* Nb₄Ge₃ (C2/c, no. 15): DFT (r2SCAN) density 8.37 g/cm³, energy above competing phases 25 meV/atom, cohesive energy 5.83 eV/atom, states at Fermi level 0.57 per eV per atom
* Rb₂MgS₃ (P1̄, no. 2): r2SCAN+rVV10 density 2.74 g/cm³, energy above competing phases 46 meV/atom, cohesive energy 3.39 eV/atom
* SrLa2ZnO5 (I4/mcm): DFT (r2SCAN) density 6.36 g/cm³, energy above competing phases 36 meV/atom, cohesive energy 5.86 eV/atom
* Rb2PtSb (Cmcm): r2SCAN+rVV10 density 6.04 g/cm³, energy above competing phases 54 meV/atom, cohesive energy 3.05 eV/atom, states at Fermi level 0.38 per eV per atom
* ordered NiSb₀.₅P₀.₅ (Pmma, no. 51): r2SCAN+rVV10 density 7.72 g/cm³, energy above competing phases 78 meV/atom, cohesive energy 4.37 eV/atom, states at Fermi level 0.43 per eV per atom
* Ba2NF (R-3m): DFT (r2SCAN) density 5.56 g/cm³, energy above competing phases -4 meV/atom, cohesive energy 4.39 eV/atom
* VSbO₄ (I4₁md, no. 109): DFT (r2SCAN) density 5.96 g/cm³, cohesive energy 5.17 eV/atom; vs measured: VSbO4 (P42/mnm): density 5980 kg/m³, or 5.98 g/cm³
* Cu₂Ga₂SeS₃ (C2, no. 5): DFT (r2SCAN) density 4.74 g/cm³, energy above competing phases 5 meV/atom, cohesive energy 3.77 eV/atom
* AgNOF₄ (P4/ncc, no. 130): DFT (r2SCAN) density 3.52 g/cm³, energy above competing phases -54 meV/atom, cohesive energy 2.90 eV/atom
* TiWN3 (Imm2): DFT (r2SCAN) density 8.34 g/cm³, cohesive energy 6.37 eV/atom, states at Fermi level 0.26 per eV per atom
* Ba3Sr2Au (Immm): DFT (r2SCAN) density 3.89 g/cm³
* amorphous (Ta₂O₅)₀.₄₄₂(HfO₂)₀.₄₅(Al₂O₃)₀.₁₀₉: r2SCAN+rVV10 (remark: a learned potential made the glass) density 7.66 g/cm³
* Cs₂Pt₂In (R3̄m, no. 166): r2SCAN+rVV10 density 6.03 g/cm³, energy above competing phases 9 meV/atom, cohesive energy 3.60 eV/atom, states at Fermi level 0.47 per eV per atom
* Ba4IrPd (C2/c): r2SCAN+rVV10 density 5.61 g/cm³
* LiGe₂P₃ (Cm, no. 8): DFT (r2SCAN) density 3.366 g/cm³, mean distance to the nearest neighbour 2.308 Å, lattice constant a 6.636 Å, lattice constant b 11.57 Å, lattice constant c 6.678 Å, β of the conventional cell 109.4 °
* SmAgO2 (R-3m): hybrid DFT (HSE06) density 6.78 g/cm³, energy above competing phases -15 meV/atom
* CuIn3Se5 (P1): r2SCAN+rVV10 density 5.55 g/cm³, energy above competing phases 4 meV/atom, cohesive energy 3.45 eV/atom
* LaGdO₂ (R3̄m, no. 166): DFT (r2SCAN) density 8.56 g/cm³, energy above competing phases 32 meV/atom, cohesive energy 6.46 eV/atom, states at Fermi level 0.30 per eV per atom
* SrCa2Tl2As4 (C2/m): DFT (r2SCAN) density 5.379 g/cm³, mean distance to the nearest neighbour 2.788 Å, lattice constant a 14.50 Å, lattice constant b 4.334 Å, lattice constant c 10.96 Å, β of the conventional cell 128.2 °
* amorphous (SiO₂)₀.₆₆₇(La₂O₃)₀.₂₆₇(B₂O₃)₀.₀₆₇: r2SCAN+rVV10 (remark: a learned potential made the glass) density 4.28 g/cm³
* Ta₂Re₂S₇Te (P3m1, no. 156): r2SCAN+D3(BJ) density 7.748 g/cm³, mean distance to the nearest neighbour 2.451 Å, lattice constant a 3.300 Å, lattice constant c 24.68 Å, mean distance from the Re site to its 6 nearest neighbours 2.475 Å
* Zr₅Ir₃ (P6₃/mcm, no. 193): DFT (r2SCAN) density 11.10 g/cm³, cohesive energy 7.04 eV/atom, states at Fermi level 0.83 per eV per atom
* V3Mn3Si2 (R32): DFT (r2SCAN) density 6.46 g/cm³, energy above competing phases 33 meV/atom, cohesive energy 4.54 eV/atom, states at Fermi level 0.65 per eV per atom
* V12AlGe3 (Pmmm): DFT (r2SCAN) density 6.59 g/cm³
* CuIn8O8 (Fm-3m): DFT (r2SCAN) density 6.81 g/cm³, energy above competing phases 79 meV/atom, cohesive energy 4.07 eV/atom, states at Fermi level 0.13 per eV per atom
* amorphous Si₀.₉₅Ca₀.₀₅O₀.₂₇₉N₁.₁₁₄: r2SCAN+rVV10 (remark: a learned potential made the glass) density 2.967 g/cm³, Young's modulus 209.028 GPa, mean coordination of the cations 4.129, mean bond length 1.788 Å, formation energy -1.407 eV/atom
* AgAuTe4 (P2/c): r2SCAN+rVV10 density 7.95 g/cm³, energy above competing phases -20 meV/atom, cohesive energy 2.91 eV/atom, states at Fermi level 0.04 per eV per atom; vs measured: density 8 g/cm³ (sylvanite)
* Au₂ClF₃ (P1̄, no. 2): rVV10 density 7.329 g/cm³, mean distance to the nearest neighbour 2.105 Å, lattice constant a 5.967 Å, lattice constant b 6.390 Å, lattice constant c 6.506 Å
* Fe₂V₂O₇ (C2/c, no. 15): r2SCAN+U density 3.61 g/cm³, energy above competing phases 23 meV/atom
* InGeSe₃ (P3̄1m, no. 162): DFT (r2SCAN) density 5.24 g/cm³, energy above competing phases -31 meV/atom, cohesive energy 3.29 eV/atom
* Sm₃VO₇ (P2₁/c, no. 14): DFT (r2SCAN) density 6.44 g/cm³, energy above competing phases 28 meV/atom
* amorphous Si40Al31Hf29 oxide: r2SCAN+rVV10 (remark: a learned potential made the glass) density 4.59 g/cm³